DFT results

When Ba2ZnMoN4 (Pmmn) is calculated with HSE06, the calculated band gap is 2.10 eV.

We ran PBEsol+DMFT on Lu2TaNbSe8 (P2) and found that its calculated band gap is 0.55 eV.

We ran r2SCAN+SOC on HfZrTa4Mo2C6 (Pm) (ε_biax = +1.5% in the (010) plane) and found that its calculated band gap is 0.00 eV.

We ran HSE06+D3 on C18H10Cl2N2 (P21/c) and found that its calculated band gap is 2.92 eV.

When MgInUCl6 (P-31c) is calculated with HSE06, the calculated band gap is 3.05 eV.

When KBO2 (R-3c) is calculated with HSE06, the calculated band gap is 6.13 eV.

When TlSmSiSe4 (P21/m) is calculated with HSE06 (remark: 4f levels left out), the calculated band gap is 2.51 eV.

We ran r²SCAN on Ba2NF (R3m) and found that its calculated band gap is 1.73 eV.

When MnAu4Zn3 (I4/mmm) is calculated with r²SCAN, the calculated band gap is 0.00 eV.

We ran DD-r2SCANH+SOC on C5H3ClN2O2 (P1) (at 4 gigapascals) and found that its calculated band gap is 4.54 eV.

We ran HSEsol on chalcopyrite CdSnP2 (ε_biax = -1.5% in the (001) plane) and found that its calculated band gap is 1.20 eV. Experiment gives unstrained CdSnP2 (chalcopyrite, I-42d) a band gap of 1.17 eV (298 K, direct).

We ran HSE06 on Ba5HfN4F2 (Amm2) and found that its calculated band gap is 1.75 eV.

We ran HSE06 on LiTlS (R-3m) and found that its calculated band gap is 1.34 eV.

We ran r²SCAN on Ca11Mg9Zn4 (Cmmm) and found that its calculated band gap is 0.00 eV.

We ran HSE06 on Tl2NpSnS4 (P2/m) and found that its calculated band gap is 0.80 eV.

We ran HSE06 on NiAsTe (Pmn21) and found that its calculated band gap is 0.00 eV.